1. CaPtGaSn (#38): r²SCAN formation energy -0.8 eV/atom
2. MgZnSn2Se3Te (Cm): HSE formation energy -0.6 eV/atom
3. double perovskite caesium sodium bismuth chloride: BLYP formation energy -1.7 eV/atom
4. Mg3SnO (#221): HSE formation energy -1.1 eV/atom
5. Pt7InAs2 (#139): r²SCAN formation energy -0.3 eV/atom
6. Ba4Al7Ge16 (P-43n): r²SCAN formation energy -0.4 eV/atom
7. Zr6CoGa2H10 (#190): r²SCAN formation energy -0.5 eV/atom
8. Ba3AcIr2O9 (#194): r²SCAN formation energy -2.3 eV/atom
9. Ni3Cu (#139): r²SCAN formation energy 0.1 eV/atom
10. LiAu5 (#10): GGA-PBEsol formation energy -0.2 eV/atom
11. K2LiPdF6 (I4/mmm): r²SCAN formation energy -2.5 eV/atom
12. Tl2TaBr2Cl4 (#12): r2SCAN+rVV10 formation energy -1.3 eV/atom
13. HfxMo1−xO2 (x = 0.938) (#14), chemically disordered alloy: r²SCAN formation energy -3.7 eV/atom
14. MoGeSi (#107): r²SCAN formation energy -0.3 eV/atom
15. NaCuF4 (Cmc21): r²SCAN formation energy -2.2 eV/atom
16. K2CuIn3Se6 (#15): HSEsol formation energy -0.9 eV/atom
17. La3NOS2 (#12): r²SCAN formation energy -2.7 eV/atom
18. ordered In0.5Al0.5F2 (#15): r²SCAN formation energy -3.2 eV/atom
19. Ba2Zn3As2O2 (#139): r²SCAN formation energy -1.5 eV/atom
20. Nb3TeI6Br (#156): rev-vdW-DF2 formation energy -0.6 eV/atom
21. Cu2CoCrO4 (#12): r²SCAN formation energy -1.4 eV/atom
22. ordered CdSnSe1.5Te0.5 (#99): PET-OMAD-S (machine-learned potential) formation energy -0.4 eV/atom
23. Hf3Ni2IrCu3Al3 (#44): GGA-PBEsol formation energy -0.5 eV/atom
24. Eu3Ga2 (#15): r²SCAN formation energy -0.5 eV/atom